DFT results

We ran HSE06 on monoclinic Be2KF5 (#5) and found that its unit-cell volume is 220.2 Å³ and its number of formula units Z is 2.